| compound | space group | method | result |
|---|---|---|---|
| WGa9 | P4/mmm | r2SCAN meta-GGA | volume of the conventional unit cell (Z = 1) 199.7 Å³ |
| SrScRhS4 | P21/m | r2SCAN meta-GGA | volume of the conventional unit cell (28 atoms) 632.5 Å³ |